Computed values

| Formula | Space group | System | Functional | Calculated band gap [eV] |
|---|---|---|---|---|
| BaYCuTeS2 | Cmcm | - | HSE06 | 1.4 |
| CaRh2Al2 | P4/mbm | (100) surface, 3.7 Å film | PBEsol | 0.0 |